Formula; Space group; Theory; Ag-projected mean phonon frequency [cm-1]; C-projected mean phonon frequency [cm-1]; N-projected mean phonon frequency [cm-1]; H-projected mean phonon frequency [cm-1]; S-projected mean phonon frequency [cm-1]
triclinic AgC3N2H6S; P-1, #2; r2SCAN+rVV10; 66; 793; 574; 1717; 237